Simulation summary

According to r2SCAN, TaNbW (space group Fmm2) has a unit cell volume of 206.2 Å³ and a number of formula units Z of 4. At the r2SCAN+rVV10 level, Lu2Se3 (space group Fddd) shows a unit cell volume (Z = 16) of 2121 Å³. According to r2SCAN, Pd$_7$Au$_2$O$_{10}$ (space group P$\bar{1}$) has a volume of the conventional unit cell of 249.1 Å³ and a number of formula units Z of 1. At the r2SCAN level, In3As2Sb (space group P63mc) shows a unit cell volume (12 atoms) of 368.5 Å³.